Simulation summary

Formula	Symmetry	Case	Theory	Remark	Result
amorphous Sc2O3	-	C on O's site	DFT-HSE06	this method missed its lab check; a learned potential made the glass	σ[ε$_{vert}$(+1→+2) − E$_{VBM}$] over sites 0.30 eV; σ[ε$_{vert}$(+1→0) − E$_{VBM}$] over sites 0.33 eV; σ[ε$_{vert}$(0→+1) − E$_{VBM}$] over sites 0.34 eV; σ[ε$_{vert}$(-1→0) − E$_{VBM}$] over sites 0.34 eV; σ[ε$_{vert}$(-1→-2) − E$_{VBM}$] over sites 0.44 eV; σ[ε$_{vert}$(-2→-1) − E$_{VBM}$] over sites 0.25 eV
C1 Ca2 O4	Pnma, #62	using the Ca$_{2}$SiO$_{4}$ cell parameters	DFT-r2SCAN	-	frequency of the lowest Γ-point optical mode (negative values denote imaginary frequencies) 59.98 cm-1; ⟨ε$_{∞}$⟩ 2.920; directionally averaged long-wavelength refractive index 1.709